Task: estimate the r²SCAN result for La3SiN4F (space group Pnma, No. 62).
Answer: average on-site force constant of La 166 N/m, average on-site force constant of Si 557 N/m, average on-site force constant of N 218 N/m and average on-site force constant of F 53 N/m

Q: What does PBEsol give for a neutral Rh-on-Al antisite in Hf3RhCu2Al3 (space group P31m) (54-atom cell)?
A: The DOS within ~0.4 eV of E_F is 0.677 states/eV per atom.

Task: estimate the r²SCAN result for a-Zr0.9Sr0.1O1.9 on 1L-MoTe2 (remark: a learned potential made the glass; this method failed its lab check).
Answer: density of the insulating layer 5.159 g/cc and insulator's high-frequency relative permittivity ε_∞ 4.342

Task: estimate the r2SCAN+rVV10 result for RbMnAuS2 (space group Cmme, No. 67).
Answer: energy separation to the next valence band of the same spin 0.00 eV